Computed values

crystal & space group & functional & result \\
\hline
wurtzite-derived orthorhombic zinc tin nitride & Pna2$_1$, #33 & r2SCAN+SOC & unit cell volume (Z = 4) 215.4 Å³; volume per atom 13.46 Å³ \\
KLaTe4 & P4/nbm & PET-OMat-S (machine-learned potential) & unit cell volume 447.3 Å³; number of atoms in the cell 12 \\
Na2LiTl2Br5 & C2/m & HSEsol & unit-cell volume (20 atoms) 577.1 Å³ \\
rutile-type nickel fluoride & - & DFT (PBEsol) & volume of the conventional unit cell 65.43 Å³; number of formula units Z 2 \\
MgIr2O6 & P-421m & MACE-MPA-0 (machine-learned potential) & cell volume V (Z = 2) 200.4 Å³; volume per atom 11.13 Å³ \\
trigonal NaVWCl$_6$ (sodium vanadium tungsten chloride) & P312, #149 & r2SCAN+U & cell volume V (9 atoms) 235.3 Å³; volume per atom 26.15 Å³ \\
hexagonal Sr$_2$Hg$_3$Al intermetallic & P$\bar{6}$m2, #187 & SG4 & unit-cell volume 160.7 Å³; number of atoms in the cell 6; volume per atom 26.79 Å³ \\
monoclinic TaNbPt$_2$Pd$_8$ intermetallic & C2/m, #12 & SG4 & unit cell volume 358.4 Å³; number of atoms in the cell 24 \\
tetragonal Li$_2$TaNbO$_6$ (lithium tantalum niobium oxide) & P4mm, #99 & DFT (PBEsol) & unit cell volume 123.5 Å³; number of formula units Z 1 \\
tetragonal NdCoSi$_3$ (neodymium cobalt silicide) & I4mm, #107 & DFT (PBEsol) & unit cell volume 156.0 Å³; number of formula units Z 2 \\
monoclinic AgSi$_3$As$_5$ & P2$_1$/c, #14 & r2SCAN+rVV10 & cell volume V (72 atoms) 1611 Å³ \\
triclinic RbInBr$_6$ (rubidium indium bromide) & P1, #1 & r2SCAN+rVV10 & unit cell volume 284.1 Å³; number of formula units Z 1 \\
tetragonal K$_5$Co$_2$Fe$_3$O$_{10}$ (potassium cobalt iron oxide) & I$\bar{4}$, #82 & r2SCAN+U & conventional cell volume (Z = 4) 1226 Å³; volume per atom 15.33 Å³ \\
RbCdSbBr3Cl3 & P1, #1 & DFT (r2SCAN) & volume of the conventional unit cell 315.9 Å³; number of formula units Z 1; volume per atom 35.10 Å³ \\
trigonal Li$_2$HfI$_6$ (lithium hafnium iodide) & P$\bar{3}$1m, #162 & r2SCAN+rVV10 & cell volume V (Z = 1) 305.2 Å³ \\
orthorhombic Ge$_5$CdSe$_4$Te$_2$ & Pmm2, #25 & DFT-LDA & volume of the conventional unit cell (12 atoms) 278.1 Å³ \\